Within DFT (r2SCAN), Mg₆Al₂N (Fm3̄m) is found to have a unit-cell volume (36 atoms) of 650.1 Å³ and a volume per atom of 18.06 Å³. rock-salt TbSe (Fm3̄m) was studied in r²SCAN+rVV10, where its unit-cell volume equals 190.0 Å³, its number of atoms in the cell equals 8 and its volume per atom equals 23.75 Å³.